{"formula": "HoPtSi", "sg": "Pnma, no. 62", "xc": "DFT-r2SCAN", "critical temperature T_c (Coulomb pseudopotential μ* = 0.10, 4f moments excluded) [K]": 1.6, "critical temperature T_c (Coulomb pseudopotential μ* = 0.16, 4f moments excluded) [K]": 0.50}
{"formula": "Nd₂RhSi₃", "sg": "P6/mmm, no. 191", "xc": "DFT-r2SCAN", "critical temperature T_c (Coulomb pseudopotential μ* = 0.10, 4f moments excluded) [K]": 1.8, "critical temperature T_c (Coulomb pseudopotential μ* = 0.16, 4f moments excluded) [K]": 0.46}
{"formula": "HoZn", "sg": "Pm-3m", "xc": "DFT-r2SCAN", "critical temperature T_c (Coulomb pseudopotential μ* = 0.10, 4f moments excluded) [K]": 3.4, "critical temperature T_c (Coulomb pseudopotential μ* = 0.16, 4f moments excluded) [K]": 1.6}
{"formula": "TbSnGe", "sg": "Cmcm", "xc": "DFT-r2SCAN", "critical temperature T_c (Coulomb pseudopotential μ* = 0.10, 4f moments excluded) [K]": 1.3, "critical temperature T_c (Coulomb pseudopotential μ* = 0.16, 4f moments excluded) [K]": 0.36}